First-principles data

GeSnSSe [Cm, no. 8] by r²SCAN (remark: doubtful: it relaxed to a cell whose proportions differ from the given one's by over 8%) → cell volume V 409.6 Å³, number of atoms in the cell 16
Sr4Sb2O [I4mm, no. 107] by r2SCAN+rVV10 → cell volume V (Z = 2) 423.5 Å³